Simulation summary

Compound & Space group & Method & Remark & Result \\
\hline
C8H6CdCl2N4 & Cmcm & r²SCAN and r²SCAN+rVV10 & has imaginary modes & highest polar LO phonon frequency 3231 cm-1 \\
La4Mg & I4/mmm & DFT-r2SCAN & - & lightness (L*) 84; CIELAB red-green coordinate a* -1; b* value -2; colour coordinate C* (CIELAB) 2 \\